MACE-MPA-0 (machine-learned potential) predicts that Ti1 V1 (Pm-3m, #221) (remark: not the ground state) has a unit-cell volume of 29.16 Å³, a number of formula units Z of 1 and a volume per atom of 14.58 Å³. HSE06 gives Ba1 Bi2 S6 (P-31m, #162) a volume of the unit cell (Z = 1) of 269.3 Å³.